{"compound": "Hg3AsF6", "space_group": "P-31m", "method": "r2SCAN+rVV10", "conventional cell volume (Z = 1) [Å³]": 159.0}
{"compound": "ordered CdS0.5Se0.5", "space_group": "R-3m", "method": "LDA", "conventional cell volume (hexagonal axes, 12 atoms) [Å³]": 248.2, "volume per atom [Å³]": 20.69}
{"compound": "Mo2S3Se", "space_group": "P-3m1", "method": "PBE+D3(BJ)", "conventional cell volume (12 atoms) [Å³]": 214.3, "volume per atom [Å³]": 17.86}
{"compound": "Cu2PtNiAl4", "space_group": "Pmmm", "method": "PBEsol", "conventional cell volume (Z = 1) [Å³]": 103.8, "volume per atom [Å³]": 12.97}
{"compound": "Y4N2O3", "space_group": "C2/m", "method": "MACE-MPA-0 (machine-learned potential)", "conventional cell volume (Z = 2) [Å³]": 288.7, "volume per atom [Å³]": 16.04}
{"compound": "AlBNAs", "space_group": "P3m1", "method": "r2SCAN", "conventional cell volume (12 atoms) [Å³]": 155.4, "volume per atom [Å³]": 12.95}
{"compound": "In3Sn", "space_group": "I4/mmm", "method": "PBE", "conventional cell volume [Å³]": 221.6, "number of formula units Z": 2, "volume per atom [Å³]": 27.70}
{"compound": "half-Heusler TiNiSi", "method": "r2SCAN", "conventional cell volume (12 atoms) [Å³]": 170.2}